Simulation summary

| compound | symmetry | system | method | result |
|---|---|---|---|---|
| Cs2SrMgI2Br4 | I4/mmm | - | MACE-MPA-0+D3(BJ) (machine-learned potential) | lowest optical phonon at the zone centre (negative if imaginary) -28.65 cm⁻¹ |
| ordered GeS0.75Se0.25 | #123 | - | DFT (PBEsol) | lowest optical phonon at the zone centre (negative if imaginary) -101.2 cm⁻¹ |
| RbYS2 | #194 | +2.25% (10-10) biaxial strain | HSE06 hybrid DFT | lowest optical phonon at the zone centre (negative if imaginary) 40.26 cm⁻¹ |
| NbW4Mo | #12 | - | PET-OMAD-S (machine-learned potential) | lowest optical phonon at the zone centre (negative if imaginary) 145.0 cm⁻¹ |
| Zr4NiGe | #97 | - | DFT (PBEsol) | lowest optical phonon at the zone centre (negative if imaginary) 65.34 cm⁻¹; resistivity from phonons at 300 K (in the basal plane) 128.2 μΩ cm; resistivity from phonons at 300 K (along c) 68.65 μΩ cm; electron-phonon coupling constant λ 0.682; electrons' mean free path at 300 K 1.688 nm |
| SnGeSSe | #59 | - | optB88-vdW | lowest optical phonon at the zone centre (negative if imaginary) -81.09 cm⁻¹ |
| Li3TaO4 (lithium orthotantalate) | #121 | at the lattice parameters of Li3VO4 | PET-OMat-S (machine-learned potential) | lowest optical phonon at the zone centre (negative if imaginary) 240.3 cm⁻¹ |
| LuSc2AlN4 | #160 | - | r2SCAN meta-GGA | lowest optical phonon at the zone centre (negative if imaginary) 106.6 cm⁻¹; lattice thermal conductivity across the c axis at 300 K 9.527 W/(m K) |
| Cu2HgSiSeTe3 | #8 | under uniaxial strain of -3.6% in the [100] direction | DFT (PBEsol) | lowest optical phonon at the zone centre (negative if imaginary) 35.11 cm⁻¹ |
| BaAu2SiSe2Te2 | C2 | - | HSE06 hybrid DFT | lowest optical phonon at the zone centre (negative if imaginary) 18.97 cm⁻¹ |
| CdGaAlSSe3 | P1 | -1% biaxial strain in the (001) plane | DFT (PBEsol) | lowest optical phonon at the zone centre (negative if imaginary) 64.40 cm⁻¹ |
| SnGe4Si7 | #156 | - | GFN1-xTB (tight binding) | lowest optical phonon at the zone centre (negative if imaginary) 30.97 cm⁻¹ |
| Rb2NbO3F | #107 | - | SevenNet-0 (machine-learned potential) | lowest optical phonon at the zone centre (negative if imaginary) -113.5 cm⁻¹ |
| CuYGe | #186 | at the lattice parameters of CuYSn | DFT (PBEsol) | lowest optical phonon at the zone centre (negative if imaginary) 79.03 cm⁻¹ |
| Cs2YScS4 | P-3m1 | - | r2SCAN meta-GGA | lowest optical phonon at the zone centre (negative if imaginary) 48.54 cm⁻¹; mean lattice thermal conductivity at 300 K 3.596 W/(m K); lattice thermal conductivity across the c axis at 300 K 4.136 W/(m K); lattice thermal conductivity along the c axis at 300 K 2.516 W/(m K); mean lattice thermal conductivity at 300 K with a single isotope of each element 3.602 W/(m K) |
| CsLiGeF6 | #149 | +3% (0001) biaxial strain | HISS | lowest optical phonon at the zone centre (negative if imaginary) 42.70 cm⁻¹ |
| Hg2Zn2S3Se | #160 | - | PET-OMAD-S (machine-learned potential) | lowest optical phonon at the zone centre (negative if imaginary) 21.36 cm⁻¹; mean lattice thermal conductivity at 300 K 1.269 W/(m K); lattice thermal conductivity across the c axis at 300 K 1.645 W/(m K); lattice thermal conductivity along the c axis at 300 K 0.518 W/(m K); mean lattice thermal conductivity at 300 K with a single isotope of each element 1.290 W/(m K) |
| LiS2 | P21/c | - | r2SCAN meta-GGA | lowest optical phonon at the zone centre (negative if imaginary) -78.86 cm⁻¹ |
| Ca2AlF8 | #12 | [100]–[010] shear strain: +4.5% | HSE06 hybrid DFT | lowest optical phonon at the zone centre (negative if imaginary) 86.83 cm⁻¹ |
| GaAl3BAs5 | R3m | - | SevenNet-l3i5 (machine-learned potential) | lowest optical phonon at the zone centre (negative if imaginary) 41.93 cm⁻¹ |
| ZrCo2P2 | #164 | +3% uniaxial deformation along [11-20], cell otherwise fixed | HSE06 hybrid DFT | lowest optical phonon at the zone centre (negative if imaginary) 168.2 cm⁻¹ |
| Cu2SnCl6 | R3 | -3% biaxial strain in the (0001) plane | HSE06+D3(BJ) | lowest optical phonon at the zone centre (negative if imaginary) 59.46 cm⁻¹ |
| Y6TaO12 | #148 | - | MACE-MPA-0 (machine-learned potential) | lowest optical phonon at the zone centre (negative if imaginary) 102.9 cm⁻¹ |
| Li2MgCdBiSb | #25 | [001]–[100] shear strain: +5.4% | r2SCAN meta-GGA | lowest optical phonon at the zone centre (negative if imaginary) 50.81 cm⁻¹ |